Co2MnCs3F9 (#194)
functional: PBE+U
cell volume (30 atoms): 506.4 Å³

Rb2Li8Ca7B54F8 (P4mm)
functional: r2SCAN+rVV10
volume of the conventional unit cell: 803.4 Å³
number of atoms in the cell: 79

Rh3Cr (#221)
functional: DFT (PBEsol)
cell volume V: 52.26 Å³
number of formula units Z: 1
volume per atom: 13.07 Å³

In2AuNi2 (#156)
functional: MACE-MPA-0 (machine-learned potential)
volume of the conventional unit cell (Z = 1): 87.50 Å³